tetragonal Sm₂ReO₅ (space group P4/n); r²SCAN; ρ: 8.77 g cm⁻³; decomposition energy ΔEd (compound minus competing phases): -27 meV per atom
amorphous zinc gallium tungsten oxide (Zn₀.₇₉Ga₀.₁₅W₀.₀₆O₁.₁₉₅); r2SCAN+rVV10 (remark: a learned potential made the glass); mass density: 5.745 g cm⁻³; Young's modulus (Y): 90.966 GPa; mean cationic coordination number ⟨CN⟩: 4.306; mean bond length: 1.962 angstrom; ΔEf: -1.703 eV per atom
orthorhombic Li₃MoO₄ (space group Pmmn); r²SCAN; ρ: 3.67 g cm⁻³; decomposition energy ΔEd (compound minus competing phases): 26 meV per atom; cohesive energy (E_coh): 4.95 eV per atom; density of states at the Fermi level: 0.11 per eV per atom
rhombohedral MgWSiN₄ (space group R3); r²SCAN; ρ: 5.21 g cm⁻³; decomposition energy ΔEd (compound minus competing phases): 113 meV per atom; cohesive energy (E_coh): 5.72 eV per atom
amorphous silicon aluminum germanium oxide (Al/(Si+Al+Ge) = 0.16, Ge/(Si+Al+Ge) = 0.09); r2SCAN+rVV10 (remark: a learned potential made the glass); mass density: 2.440 g cm⁻³; Young's modulus (Y): 67.424 GPa; mean cationic coordination number ⟨CN⟩: 4.010; mean bond length: 1.652 angstrom; ΔEf: -2.857 eV per atom
orthorhombic Ba₂CuTaTe₅ (space group Cmcm); r²SCAN; ρ: 5.74 g cm⁻³; decomposition energy ΔEd (compound minus competing phases): 141 meV per atom; cohesive energy (E_coh): 4.03 eV per atom
Zr8N5 (space group P-4m2); r²SCAN; ρ: 6.82 g cm⁻³; decomposition energy ΔEd (compound minus competing phases): 31 meV per atom; cohesive energy (E_coh): 6.87 eV per atom; density of states at the Fermi level: 0.44 per eV per atom
orthorhombic ZnInGaO₄ (space group Imma); r²SCAN; ρ: 6.47 g cm⁻³; decomposition energy ΔEd (compound minus competing phases): 50 meV per atom; cohesive energy (E_coh): 4.43 eV per atom; vs lab value: ZnInGaO4 (R-3m): density 6.1 g/cm³ (single crystal, epitaxial film, X-ray reflectivity)
tetragonal Ga₂CS (space group I4̄2d); r²SCAN; ρ: 4.83 g cm⁻³; decomposition energy ΔEd (compound minus competing phases): 117 meV per atom; cohesive energy (E_coh): 4.33 eV per atom
monoclinic Fe₃Mo₅N₈ (space group C2/m); r²SCAN; ρ: 8.04 g cm⁻³
orthorhombic Mn₂Cu₂Sn₃ (space group Pnma); r²SCAN; ρ: 7.76 g cm⁻³; decomposition energy ΔEd (compound minus competing phases): 84 meV per atom; cohesive energy (E_coh): 3.42 eV per atom; density of states at the Fermi level: 0.44 per eV per atom
amorphous B70Si30 oxide; r2SCAN+rVV10 (remark: a learned potential made the glass); mass density: 1.96 g cm⁻³
Hf2Ti2In2AlGa (space group Pmm2), 2 + 2 superlattice; r²SCAN; ρ: 8.700 g cm⁻³; mean nearest-neighbour (NN) spacing: 2.851 angstrom; lattice parameter a: 2.979 angstrom; b: 11.89 angstrom; c: 8.395 angstrom; mean Al–neighbor distance (12 nearest neighbors): 2.895 angstrom
vacancy-ordered double perovskite Cs₂TiCl₆; r2SCAN+rVV10; ρ: 3.34 g cm⁻³; decomposition energy ΔEd (compound minus competing phases): -73 meV per atom; cohesive energy (E_coh): 3.83 eV per atom; vs lab value: density 3.28 g/cm³ (298 K)
MnCo7 (space group Fm-3m); r²SCAN; ρ: 8.70 g cm⁻³; cohesive energy (E_coh): 4.51 eV per atom; density of states at the Fermi level: 0.69 per eV per atom
amorphous hafnium niobium aluminum lanthanum oxide (Nb/(Hf+Nb+Al+La) = 0.23, Al/(Hf+Nb+Al+La) = 0.14, La/(Hf+Nb+Al+La) = 0.11); r2SCAN+rVV10 (remark: a learned potential made the glass); mass density: 7.15 g cm⁻³
hexagonal ScZn₃ (space group P6₃/mmc); r2SCAN+rVV10; ρ: 6.30 g cm⁻³; decomposition energy ΔEd (compound minus competing phases): 29 meV per atom; cohesive energy (E_coh): 2.64 eV per atom; density of states at the Fermi level: 0.41 per eV per atom
ZnBeSi2N4 (space group Pc); r²SCAN; ρ: 4.17 g cm⁻³; decomposition energy ΔEd (compound minus competing phases): 31 meV per atom; cohesive energy (E_coh): 5.37 eV per atom
tetragonal NaInSe₂ (space group I4₁/amd); r2SCAN+rVV10; ρ: 5.18 g cm⁻³; cohesive energy (E_coh): 3.25 eV per atom
tetragonal Ca₂Pd₄BiSb₃ (space group P4̄m2); r²SCAN; ρ: 7.75 g cm⁻³
a-(Al₂O₃)₀.₉₀₅(ZrO₂)₀.₀₉₅; r2SCAN+rVV10 (remark: a learned potential made the glass); mass density: 3.320 g cm⁻³; Young's modulus (Y): 167.389 GPa; mean cationic coordination number ⟨CN⟩: 4.675; mean bond length: 1.833 angstrom; ΔEf: -3.247 eV per atom
rhombohedral BiScSe₃ (space group R3m); vdW-DF-cx; ρ: 6.31 g cm⁻³; decomposition energy ΔEd (compound minus competing phases): 41 meV per atom
amorphous tin zinc tungsten oxide (Zn/(Sn+Zn+W) = 0.27, W/(Sn+Zn+W) = 0.15); r2SCAN+rVV10 (remark: a learned potential made the glass); mass density: 6.48 g cm⁻³
La4Ru2I (space group R-3m); r2SCAN+rVV10; ρ: 6.72 g cm⁻³; decomposition energy ΔEd (compound minus competing phases): 35 meV per atom; cohesive energy (E_coh): 5.12 eV per atom; density of states at the Fermi level: 0.39 per eV per atom
AgMgPS4 (space group I-4); r2SCAN+rVV10; ρ: 3.29 g cm⁻³; decomposition energy ΔEd (compound minus competing phases): 39 meV per atom; cohesive energy (E_coh): 3.63 eV per atom
tetragonal LiYF₄ (space group P4/mmm); r²SCAN; ρ: 3.949 g cm⁻³; mean nearest-neighbour (NN) spacing: 2.266 angstrom; lattice parameter a: 3.734 angstrom; c: 5.181 angstrom; ⟨dNN⟩ (Li site, 8-fold coordination): 2.282 angstrom; vs lab value: LiYF4 (tetragonal, I41/a): density 3.99 g/cm³ (single crystal, undoped)
orthorhombic FeCo₂Ni₂Pt (space group Amm2), m/n superlattice, m = 1, n = 1; GGA-PBEsol; ρ: 11.84 g cm⁻³; mean nearest-neighbour (NN) spacing: 2.468 angstrom; lattice parameter a: 3.585 angstrom; b: 3.561 angstrom; c: 10.68 angstrom; mean Co–neighbor distance (12 nearest neighbors): 2.511 angstrom
amorphous SiAlSrZrON (13.2 at.% Si, 9.8 at.% Al, 9.8 at.% Sr, 9.8 at.% Zr, 32.2 at.% O and 25.3 at.% N); r2SCAN+rVV10 (remark: a learned potential made the glass); mass density: 3.97 g cm⁻³
rhombohedral Rb₄CsH₅ (space group R3̄m); HSE; ρ: 2.812 g cm⁻³; mean nearest-neighbour (NN) spacing: 3.036 angstrom; lattice parameter a: 4.307 angstrom; c: 52.90 angstrom; ⟨dNN⟩ (Cs site, 6-fold coordination): 3.143 angstrom
orthorhombic LaTaO₃(TeO₃) (space group Pna2₁); r²SCAN; ρ: 7.10 g cm⁻³; cohesive energy (E_coh): 6.17 eV per atom
Cd2Al3GaSe8 (space group C2); HSE; ρ: 4.560 g cm⁻³; mean nearest-neighbour (NN) spacing: 2.438 angstrom; lattice parameter a: 8.242 angstrom; b: 10.80 angstrom; c: 8.242 angstrom; conventional unit cell angle β: 89.99 °
rhombohedral Li₃Ga₇ (space group R3̄m); r²SCAN; ρ: 4.82 g cm⁻³; decomposition energy ΔEd (compound minus competing phases): 35 meV per atom; cohesive energy (E_coh): 2.70 eV per atom; density of states at the Fermi level: 0.36 per eV per atom